| Crystal | Space group | Theory | Remark | Result |
|---|---|---|---|---|
| GeSi5 | P3m1 | r2SCAN meta-GGA | - | volume of the conventional unit cell 123.0 Å³; number of atoms in the cell 6 |
| Pb2FeWO6 | R-3 | r2SCAN+rVV10 | - | volume of the unit cell (hexagonal axes) 376.8 Å³; number of formula units Z 3 |
| BiSb | R3m | MACE-MPA-0 (machine-learned potential) | - | volume of the conventional unit cell (hexagonal axes, 6 atoms) 208.5 Å³; volume per atom 34.75 Å³ |
| FeC2N2S2 | P-1 | r2SCAN+rVV10 | doubtful: the cell isn't fully relaxed | cell volume V 111.7 Å³; number of atoms in the cell 7 |